First-principles data

Task: estimate the r2SCAN+rVV10 shifted to the HSE06 gap result for RbInO (space group C2/m, no. 12).
Answer: refractive index at 589 nm (at 37° from a) 2.53, refractive index at 589 nm (at 21° from c) 2.79 and refractive index at 589 nm (along b) 3.08

Task: estimate the r2SCAN shifted to the HSE06 gap result for LiBi3S5 (space group C2/m, no. 12).
Answer: refractive index at 589 nm (at 37° from c) 3.88, refractive index at 589 nm (at 42° from a) 4.08 and refractive index at 589 nm (along b) 4.42

Task: estimate the r2SCAN shifted to the HSE06 gap result for BaBe2(PO4)2 (space group P-3m1, no. 164).
Answer: refractive index at 589 nm (across c) 1.59 and refractive index at 589 nm (along c) 1.61
Measurements on BaBe2(PO4)2 (minjiangite, P6/mmm) find a refractive index of 1.587 (single crystal, at 589 nm, in the basal plane) and a refractive index of 1.602 (single crystal, at 589 nm, along c).

Task: estimate the r2SCAN+U shifted to the HSE06 gap result for FrUI6 (space group C2, no. 5).
Answer: refractive index at 589 nm (at 43° from a) 1.91, refractive index at 589 nm (at 32° from b) 2.02 and refractive index at 589 nm (at 36° from c) 2.42

Q: What does r2SCAN shifted to the HSE06 gap give for Sr2GaRhO5 (space group Cmc21, no. 36)?
A: The refractive index at 589 nm (along a) is 2.33, the refractive index at 589 nm (along b) is 2.21 and the refractive index at 589 nm (along c) is 2.08.

Task: estimate the r2SCAN shifted to the HSE06 gap result for Lu(TeO3)F (space group P21/m, no. 11).
Answer: refractive index at 589 nm (nearly perpendicular to the bc plane) 1.73, refractive index at 589 nm (along b) 1.85 and refractive index at 589 nm (at 4° from c) 1.92

Q: What does r2SCAN shifted to the HSE06 gap give for InGaSnO5 (space group P2/m, no. 10)?
A: The refractive index at 589 nm (at 38° from a) is 1.89, the refractive index at 589 nm (at 48° from c) is 1.90 and the refractive index at 589 nm (along b) is 1.95.

Q: What does r2SCAN+rVV10 shifted to the HSE06 gap give for C6H12FeN8O8 (space group P-1, no. 2)?
A: The refractive index at 589 nm (at 23° from a) is 1.53, the refractive index at 589 nm (at 24° from b) is 2.10 and the refractive index at 589 nm (at 51° from c) is 2.34.

Task: estimate the r2SCAN+rVV10 shifted to the HSE06 gap result for lanthanum(III) iodide (space group Cmcm, no. 63).
Answer: refractive index at 589 nm (along a) 2.45, refractive index at 589 nm (along b) 2.32 and refractive index at 589 nm (along c) 2.44

Task: estimate the r2SCAN shifted to the HSE06 gap result for Na4NpO4 (space group C2/m, no. 12).
Answer: refractive index at 589 nm (at 19° from c) 1.77, refractive index at 589 nm (at 5° from b) 1.85 and refractive index at 589 nm (at 51° from a) 1.95

Q: What does r2SCAN+U shifted to the HSE06 gap give for Na2AlVF7 (space group Imma, no. 74)?
A: The refractive index at 589 nm (along a) is 1.43, the refractive index at 589 nm (along b) is 1.41 and the refractive index at 589 nm (along c) is 1.41.

Q: What does r2SCAN shifted to the HSE06 gap give for KHF2 (space group R-3m)?
A: The refractive index at 589 nm (across c) is 1.29 and the refractive index at 589 nm (along c) is 1.33.
Experiment gives KHF2 (I4/mcm) a refractive index of 1.354 (single crystal, at 589 nm, in the basal plane) and a refractive index of 1.342 (single crystal, at 589 nm, along c).